{"compound": "Sc2HfFe9", "space_group": "R-3m", "method": "r2SCAN", "energy above the hull (EAH) [meV per atom]": 57, "cohesive energy (E_coh) [eV/atom]": 4.80, "Fermi-level density of states [per eV per atom]": 0.54, "bare electronic specific heat coefficient γ [mJ/(mol K²)]": 15.1, "volumetric mass density [g/cm³]": 7.57, "formation energy with SOC [eV/atom]": -0.098}
{"compound": "tetragonal MgCoSn", "space_group": "P4/nmm, tetragonal", "method": "r2SCAN", "energy above the hull (EAH) [meV per atom]": 85, "cohesive energy (E_coh) [eV/atom]": 3.28, "Fermi-level density of states [per eV per atom]": 0.42, "bare electronic specific heat coefficient γ [mJ/(mol K²)]": 2.97, "volumetric mass density [g/cm³]": 6.03, "formation energy with SOC [eV/atom]": -0.045}
{"compound": "SrCrTiO6", "space_group": "P-1", "method": "PET-MAD, harmonic, at constant volume, on a structure that the potential relaxed and DFT didn't", "MLIP harmonic CV(298 K) [J/(mol K)]": 166.5}
{"compound": "LaI", "space_group": "P63/mmc", "method": "r2SCAN+rVV10", "S_vib(50 K) [J/(mol K)]": 14.6, "S_vib(100 K) [J/(mol K)]": 39.4, "S_vib(200 K) [J/(mol K)]": 71.0, "S_vib(298 K) [J/(mol K)]": 90.4, "S_vib(600 K) [J/(mol K)]": 125.0, "S_vib(1000 K) [J/(mol K)]": 150.4}